First-principles data

- wurtzite GaN [P63mc]: SevenNet-0 (machine-learned potential) volume of the conventional unit cell 46.99 Å³, number of formula units Z 2, volume per atom 11.75 Å³
- Zn3YMg3 [No. 176]: r²SCAN+D3(BJ)-ATM volume of the conventional unit cell 274.7 Å³, number of formula units Z 2, volume per atom 19.62 Å³
- AuInO [No. 67]: LAK volume of the conventional unit cell 267.1 Å³, number of formula units Z 4
- WHfO5 [No. 38]: SevenNet-0 (machine-learned potential) volume of the conventional unit cell 204.3 Å³, number of atoms in the cell 14, volume per atom 14.60 Å³
- ScBN2 [No. 156]: rev-vdW-DF2 volume of the conventional unit cell (4 atoms) 41.78 Å³, volume per atom 10.45 Å³
- Mo2ZnC [P-6m2]: BLYP volume of the conventional unit cell (Z = 1) 55.26 Å³, volume per atom 13.82 Å³
- La7ScTa8O8N16 [P1]: HSE06 volume of the conventional unit cell (Z = 1) 524.4 Å³
- CoAgCu2 [Pmm2]: EAM (force field) volume of the conventional unit cell (8 atoms) 106.4 Å³, volume per atom 13.30 Å³